Simulation summary

Calculations on the (10-10) surface of CaAuAl [P-62m] (6.2 Å film) with PBEsol (remark: doubtful) yield a DOS within ~0.2 eV of E_F of 0.544 states/eV per atom.

With HSE06 + spin-orbit coupling, we obtain for holes in Cu2CdGeTeS3 [Cm] an absolute Seebeck coefficient S(T = 900 K) at doping level N = 1e+18 cm⁻³ of 712 μV/K, an absolute Seebeck coefficient S(T = 900 K) at doping level N = 1e+19 cm⁻³ of 520 μV/K, an absolute Seebeck coefficient S(T = 900 K) at doping level N = 1e+20 cm⁻³ of 326 μV/K and an absolute Seebeck coefficient S(T = 900 K) at doping level N = 1e+21 cm⁻³ of 150 μV/K.

Calculations on Eu2PdSi3 [P6/mmm] with r²SCAN yield a n(Eu 5d) per atom summed over filled states of 1.7, an occupied Eu 5d band center relative to the Fermi level of -2.96 eV, a n(Eu 4f) per atom summed over filled states of 6.8, an occupied Eu 4f band center relative to the Fermi level of -0.29 eV, a n(Pd 4d) per atom summed over filled states of 9.3 and an occupied Pd 4d band center relative to the Fermi level of -3.49 eV.

With r²SCAN, we obtain for Sc2Cu [Pnma] an average Bader volume per Sc atom of 13.5 Å3 and an average Bader volume per Cu atom of 31.7 Å3.

With r²SCAN, we obtain for PdPtTeO6 [P-31c] an average spin moment m_s per Pd site including the moments it induces of 1.89 μB.

Calculations on SrInAl [Pnma] with r²SCAN yield an unscreened plasma energy of the conduction electrons of 2.58 eV, a minimum unscreened ħω_p over polarizations of 2.09 eV, a ħω of the lowest plasmon of 11.47 eV, a solar absorptance α_s (opaque) of 43 %, a VLT (10 nm film) of 14 % and a width of the energy range where the principal components of Re ε differ in sign of 0.00 eV.

With r²SCAN, we obtain for the SmTiCo11 (100) surface [Imm2] an E_vac − E_F of 4.00 eV.

Calculations on TmAgPb [P-62m] with r²SCAN yield an atomic volume of 23.8 Å3/atom.